Calculated properties

formula & symmetry & system & method & remark & result & experiment \\
\hline
strontium molybdenum trioxide & Pm-3m & - & GGA-PBE & - & average volume per atom 13 Å^3/atom & - \\
LiSrBi & F-43m & - & r2SCAN+rVV10 & - & density 4.79 g/cm³; cohesive energy E_c 2.88 eV/atom & - \\
beta-gallium sesquioxide & - & biaxially strained by +4.5% in the (001) plane & GLLB-SC & - & theoretical smallest valence-to-conduction band gap at the same k-point 3.584 eV & unstrained Ga2O3 (β, C2/m): smallest direct gap = 4.9 eV (ARPES) \\
antifluorite sodium monoxide & - & ε_[001] = -1%, uniaxial & GGA-PBEsol & doubtful & direction-averaged hole mass m_h (harmonic mean) 1.302 m_e & - \\